crystal	space group	system	functional	result
PuTl2I2Br4	C2/m	-	r²SCAN+U	shortest Pu–Br bond length 2.77 Å; shortest Pu–I bond length 3.00 Å; shortest Tl–Br bond length 3.37 Å
MoTe2/HfS2 bilayer	-	-	HSE06 with r²SCAN's spin-orbit shift	theoretical energy gap of HfS2 2.01 eV; theoretical energy gap of MoTe2 1.37 eV
SnBiAgS3	P21/m	-	HSE06 + spin-orbit coupling	S_undoped(900 K) -62 uV/K
CeLa3Rb4O8	R-3m	-	HSE06	theoretical VBM–CBM gap 2.5 eV
SnCuLa3Se7	P63	(10-10) facet, Se-terminated, with Se and La beneath	r²SCAN+rVV10	surface relaxation Δz of the outer Se atoms (relative to the slab center, outward positive) -0.08 Å
Cd3P2O8	P21/c	-	HSE06	theoretical minimum direct band gap 4.31 eV
lapieite (NiCuSbS3)	-	Fe_Ni defect	HSE06	trap level E_t − E_v (+/0) 0.48 eV; trap depth E_c − E_t (+/0) 0.94 eV; trap level E_t − E_v (0/-) 1.20 eV; trap depth E_c − E_t (0/-) 0.23 eV
Cu4Ni4Ca3	I-43m	-	r²SCAN	ε_2 at 0.5 eV excluding the intraband (Drude) term 32; ε_2 at 0.75 eV excluding the intraband (Drude) term 72; ε_2 at 1 eV excluding the intraband (Drude) term 82; ε_2 at 1.25 eV excluding the intraband (Drude) term 39; ε_2 at 1.5 eV excluding the intraband (Drude) term 25; ε_2 at 2 eV excluding the intraband (Drude) term 16